First-principles data

HSE06 gives carbon in an interstitial position in a-Y0.4O0.6 (remark: this method failed its lab check; a learned potential made the glass) a standard deviation over sites of the -3/-4 transition level above the valence band edge of 0.38 eV, a standard deviation over sites of the +4/+2 transition level above the valence band edge of 0.29 eV, a standard deviation over sites of the +2/0 transition level above the valence band edge of 0.26 eV, a standard deviation over sites of the +1/-1 transition level above the valence band edge of 0.12 eV, a standard deviation over sites of the -2/-4 transition level above the valence band edge of 0.38 eV and a standard deviation over sites of the +2/-1 transition level above the valence band edge of 0.19 eV.